Computed values

NiSi2 (Fm-3m) | r2SCAN | energy liberated by reaction with solid Al 0.76 eV per Al atom | first-stage gravimetric Al uptake capacity 11.7 %